pyrolusite (MnO2), start: r²SCAN; G₀W₀@r2SCAN; CBM spin splitting (G0W0, r²SCAN starting point): 0.00 eV; spin splitting ΔE_VBM (G₀W₀/r²SCAN): 0.00 eV